Simulation summary

compound	space group	method	calculated energy gap [eV]
HfNi$_5$	Cmmm	HISS	0.00